First-principles data

Q: What does r2SCAN+rVV10 give for NbV2Se2S4 [P3m1, trigonal]?
A: The band centre from the Fermi level (filled shells, S 3p) is -3.38 eV.

Task: estimate the HSE result for Al3NiRh [P3m1, trigonal].
Answer: density of states within about 0.2 eV of the Fermi level 0.298 states/eV per atom, shear modulus (Hill average) 75.38 GPa, Young's modulus (Hill average) 193.6 GPa, elastic constant C11 232.4 GPa, elastic constant C12 104.7 GPa and elastic constant C13 95.64 GPa

Task: estimate the GGA-PBEsol result for Ca2SnTe3 [Immm, orthorhombic].
Answer: lowest optical phonon at the zone centre (negative if imaginary) 51.38 cm⁻¹

Task: estimate the r2SCAN+rVV10 result for BaRhS2 [Cmcm].
Answer: resistivity times mean free path along worst axis 119 ×10⁻¹⁶ Ω m² and spin polarisation of current -4 %

Q: What does HSE give for B on N's site next to Be on B's site in h-BN [P63/mmc] (remark: B_N–Be_B(+1) may not be converged; B_N(+1) may not be converged)?
A: The binding energy (positive if they attract) (B_N(+1) + Be_B(0) → B_N–Be_B(+1)) is 3.46 eV.

Task: estimate the r2SCAN+rVV10 result for C11H12ClNO4S [P-1, triclinic].
Answer: energy above hull 327 meV/atom, cohesive energy 4.69 eV/atom and density 1.67 g/cm³

Q: What does r²SCAN give for NiCu3Ga2 [C2/m, monoclinic]?
A: The unscreened plasma energy of free electrons is 6.36 eV, the least unscreened plasma energy over polarisations is 5.48 eV, the lowest plasmon is 15.11 eV, the plasmonic quality −ε1/ε2 at 633 nm is 0.39, the sunlight absorbed by an opaque piece is 30 % and the daylight through a 10 nm film is 27 %.

Task: estimate the rev-vdW-DF2 result for AlGa5N5As [P-6m2, hexagonal].
Answer: density of states within about 0.4 eV of the Fermi level 0.141 states/eV per atom